r2SCAN+SOC predicts that electron transport in AlIn2P3 (I-4m2) has a maximum S²σ/τ at 300 K for abs(S) ≥ 100 μV/K of 8.8 ×10¹⁰ W/(m K² s) and a maximum S²σ/τ at 600 K for abs(S) ≥ 100 μV/K of 39 ×10¹⁰ W/(m K² s). r2SCAN+SOC predicts that holes in SrMgZnF6 (P-31c) (remark: The holes are so heavy that they may hop rather than move in bands, which the calculation assumes) has a maximum PF/τ at 300 K of 7.2 ×10¹⁰ W/(m K² s), a maximum PF/τ at 600 K of 6.4 ×10¹⁰ W/(m K² s) and a maximum PF/τ at 900 K of 5.3 ×10¹⁰ W/(m K² s). r2SCAN+SOC gives electron transport in InScO3 (R-3) a maximum PF/τ at 300 K of 2.8 ×10¹⁰ W/(m K² s), a maximum PF/τ at 600 K of 7.4 ×10¹⁰ W/(m K² s) and a maximum PF/τ at 900 K of 13 ×10¹⁰ W/(m K² s). r2SCAN+SOC gives electron transport in wurtzite InSb (P6_3mc) (remark: The undoped crystal's own electrons and holes change the coefficient by 10 μV/K or more up to 10¹⁸ per cm³ at 600 K and up to 10¹⁹ at 900 K, and the second set's often at heavier doping and lower temperature too. Those values hang on the gap, and on giving electrons and holes the same relaxation time. r2SCAN can close a real gap. HSE06 gives these bands a gap of 0.12 eV) a maximum PF/τ at 300 K of 2.3 ×10¹⁰ W/(m K² s), a maximum PF/τ at 600 K of 7.9 ×10¹⁰ W/(m K² s) and a maximum PF/τ at 900 K of 18 ×10¹⁰ W/(m K² s). r2SCAN+SOC gives holes in ZnSnP14 (Pnma) (remark: The undoped crystal's own electrons and holes change the coefficient by 10 μV/K or more up to 10¹⁸ per cm³ at 900 K, and the second set's often at heavier doping and lower temperature too. Those values hang on the gap, and on giving electrons and holes the same relaxation time. r2SCAN usually makes a gap too narrow. In the DFT code and without spin-orbit coupling, HSE06 gives these bands a gap of 1.88 eV) a maximum PF/τ at 300 K of 8.5 ×10¹⁰ W/(m K² s), a maximum PF/τ at 600 K of 14 ×10¹⁰ W/(m K² s) and a maximum PF/τ at 900 K of 17 ×10¹⁰ W/(m K² s). r2SCAN+SOC gives electron transport in SnPtCa2O6 (P2_1/c) a maximum PF/τ at 300 K of 16 ×10¹⁰ W/(m K² s), a maximum PF/τ at 600 K of 40 ×10¹⁰ W/(m K² s) and a maximum PF/τ at 900 K of 59 ×10¹⁰ W/(m K² s). r2SCAN+SOC predicts that electron transport in Rb2OHBr (P2_1/m) has a maximum PF/τ at 300 K of 2.6 ×10¹⁰ W/(m K² s), a maximum PF/τ at 600 K of 7.3 ×10¹⁰ W/(m K² s) and a maximum PF/τ at 900 K of 13 ×10¹⁰ W/(m K² s). HSE06+SOC predicts that electron transport in Na2Mg(SeO4)2·2H2O (P-1) has a maximum PF/τ at 300 K of 3.0 ×10¹⁰ W/(m K² s), a maximum PF/τ at 600 K of 8.2 ×10¹⁰ W/(m K² s) and a maximum PF/τ at 900 K of 14 ×10¹⁰ W/(m K² s). r2SCAN+SOC gives hole-type charge carriers in Ba3B2O6 (R-3c) (remark: The holes are so heavy that they may hop rather than move in bands, which the calculation assumes) a maximum PF/τ at 300 K of 11 ×10¹⁰ W/(m K² s), a maximum PF/τ at 600 K of 16 ×10¹⁰ W/(m K² s) and a maximum PF/τ at 900 K of 16 ×10¹⁰ W/(m K² s). HSE06+SOC gives electrons in KAs4O6I (P6/mmm) a maximum S²σ/τ at 300 K for abs(S) ≥ 100 μV/K of 9.6 ×10¹⁰ W/(m K² s). HSE06+SOC predicts that electron transport in PbLi8O6 (R-3) has a maximum PF/τ at 300 K of 3.3 ×10¹⁰ W/(m K² s), a maximum PF/τ at 600 K of 8.9 ×10¹⁰ W/(m K² s) and a maximum PF/τ at 900 K of 15 ×10¹⁰ W/(m K² s). r2SCAN+SOC gives hole-type charge carriers in LaAgC2O6 (C2/c) (remark: The holes are so heavy that they may hop rather than move in bands, which the calculation assumes) a maximum PF/τ at 300 K of 8.5 ×10¹⁰ W/(m K² s), a maximum PF/τ at 600 K of 5.8 ×10¹⁰ W/(m K² s) and a maximum PF/τ at 900 K of 4.2 ×10¹⁰ W/(m K² s).